compound, symmetry, system, method, result
B2 FeCo, Pm-3m, "(110) surface, ending in FeCo over FeCo", r2SCAN, surface energy 2.7 J/m²
HfPdCoSi2, I-4m2, -, optB88-vdW, energy of formation -0.6 eV per atom